## Na₅TlF₈(100) (I-4, no. 82)
band alignment in G0W0 (on r2SCAN's bands) results
remark: from the mean of two faces 0.6 eV apart
IP (G0W0, most stable surface): 10.00 eV
surface G0W0 electron affinity: 2.64 eV

## Sc2TeO6 (P321), (03-32) surface
band alignment in G0W0 (on r2SCAN's bands) results
remark: about 0.4 eV more on a face of like energy
IP (G0W0, most stable surface): 8.82 eV
surface G0W0 electron affinity: 3.02 eV

## Ca3OBr6 (P-3), (0001) surface
band alignment in G0W0 (on r2SCAN's bands) results
IP (G0W0, most stable surface): 9.66 eV
electron affinity χ of the lowest-energy surface from G_0W_0: 3.54 eV